Calculated properties

Formula; Space group; Case; Method; Result
Ca2Rh3Si5; C2/c; -; r2SCAN; "interband ε2 (3 eV) 11; interband ε2 (5 eV) 9.6"
ordered KBaAs0.75P0.25; P-43m; -; MACE-MPA-0 (machine-learned potential); "shear modulus (Hill average) 12.15 GPa; Young's modulus (Hill average) 31.06 GPa; highest zone-centre vibration of the computed cell 164.3 cm⁻¹; energy of mixing from KBaP and KBaAs in the F-43m structure 0.902 meV/atom; Poisson's ratio (Hill average) 0.279; longitudinal speed of sound in a polycrystal 3.401 km/s"
Ba3GeS4; Pmn2_1; -; HSE06; computed band gap 2.12 eV
Sr3Au4In7; C2/m; -; r2SCAN; states at Fermi level with spin-orbit coupling 0.40 per eV per atom
Mg2FeWO6; P21/c; -; r2SCAN+U; "energy above hull 67 meV/atom; density 6.05 g/cm³"
KAc2TaO6; C2/m; -; r2SCAN + spin-orbit coupling; "valence spin splitting 0.00 meV; valence spin splitting coefficient α 0.00 eV Å; conduction spin splitting 0.00 meV; conduction spin splitting coefficient α 0.00 eV Å"
K2GaH5; P4/mmm; -; SevenNet-0 (machine-learned potential); lowest optical phonon at the zone centre (negative if imaginary) 80.88 cm⁻¹
SrRhO3; Pnma; (210) surface; r2SCAN; work function 4.80 eV